Q: What does r²SCAN+U give for CsMnF4 (P4/n)?
A: The vibrational free energy (50 K) is 44 meV/atom, the vibrational free energy (100 K) is 40 meV/atom, the vibrational free energy (200 K) is 22 meV/atom, the vibrational free energy (298 K) is -5 meV/atom, the vibrational free energy (600 K) is -129 meV/atom and the vibrational free energy (1000 K) is -351 meV/atom.